According to HSE06+D3, hexagonal Hg3AsSe4I (P6_3mc, No. 186) has an average volume per atom of 27 Å^3/atom.

According to DFT-PBEsol, rhombohedral Sc2B (R-3m, No. 166) has an average volume per atom of 18 Å^3/atom.